First-principles data

Q: What does SevenNet-l3i5 (machine-learned potential) give for Mg2TeSO8 (P-4m2)?
A: The volume of the unit cell is 281.6 Å³ and the number of formula units Z is 1.

Q: What does PBE give for MgGe2F6 (Pnnm)?
A: The conventional cell volume is 365.6 Å³ and the number of atoms in the cell is 18.

Q: What does r²SCAN give for CoLaMg2Ba (P4/mmm)?
A: The unit-cell volume (5 atoms) is 143.6 Å³ and the volume per atom is 28.73 Å³.

Task: estimate the PBEsol result for TiZrHf2O8 (P-4m2).
Answer: cell volume 127.2 Å³ and number of formula units Z 1

Q: What does MACE-MPA-0 (machine-learned potential) give for rutile TiO2 (P42/mnm)?
A: The cell volume V is 64.08 Å³ and the number of formula units Z is 2.

Task: estimate the r²SCAN result for BiHgP (P3m1).
Answer: unit-cell volume (3 atoms) 82.74 Å³

Q: What does HSE06 give for Sn3In3SrBa2H3 (R3)?
A: The unit-cell volume (hexagonal axes, 36 atoms) is 939.8 Å³.

Q: What does r²SCAN give for Co5Ge (P-62m)?
A: The unit cell volume is 66.78 Å³, the number of atoms in the cell is 6 and the volume per atom is 11.13 Å³.

Task: estimate the r2SCAN+rVV10 result for Ta2MnAg3Cs6Te12 (Fddd).
Answer: unit cell volume 7582 Å³ and number of atoms in the cell 192

Task: estimate the PBEsol result for Pt2Mg5Ba (Immm).
Answer: unit-cell volume 368.5 Å³, number of atoms in the cell 16 and volume per atom 23.03 Å³

Task: estimate the LDA result for Sn5SSe2Te2 (R3m).
Answer: unit cell volume (hexagonal axes) 808.5 Å³ and number of formula units Z 3

Task: estimate the PET-OMAD-S (machine-learned potential) result for BaAuAs (P63/mmc).
Answer: conventional cell volume (Z = 2) 160.1 Å³ and volume per atom 26.68 Å³

Q: What does r2SCAN+rVV10 give for NaTaTe2 (P21/m)?
A: The volume of the unit cell (8 atoms) is 199.4 Å³.

Task: estimate the r²SCAN result for PbIrTi6 (Pm-3).
Answer: unit cell volume (Z = 1) 134.8 Å³

Q: What does r2SCAN+SOC give for SnZr2 (P63/mmc)?
A: The unit cell volume is 132.4 Å³ and the number of formula units Z is 2.

Task: estimate the LDA+U result for Co2BaGe2 (I4/mmm).
Answer: unit-cell volume 183.6 Å³, number of atoms in the cell 10 and volume per atom 18.36 Å³

Q: What does r2SCAN+U+rVV10 give for V2SnO5 (C2/c)?
A: The cell volume is 1725 Å³ and the number of formula units Z is 20.

Q: What does r²SCAN give for Cs2TaVO6 (P21)?
A: The unit cell volume (20 atoms) is 384.6 Å³ and the volume per atom is 19.23 Å³.

Q: What does LDA give for BiSr2Ba2Sb (Imm2)?
A: The volume of the unit cell is 462.1 Å³ and the number of formula units Z is 2.

Task: estimate the r2SCAN+rVV10 result for Ga(CO3)F (Pnnm).
Answer: cell volume (24 atoms) 264.0 Å³

Task: estimate the r²SCAN result for PtVTi2N (P4/mmm).
Answer: volume of the conventional unit cell 65.95 Å³ and number of atoms in the cell 5

Q: What does r²SCAN give for TaNb2Mo3 (Amm2)?
A: The volume of the conventional unit cell is 200.2 Å³ and the number of atoms in the cell is 12.

Q: What does MACE-MPA-0 (machine-learned potential) give for Cd2Pb3SeTe4 (R-3m)?
A: The volume of the conventional unit cell (hexagonal axes, Z = 3) is 947.0 Å³.

Task: estimate the LDA result for Zn3MgP2S (P4/mmm).
Answer: cell volume V 125.8 Å³ and number of formula units Z 1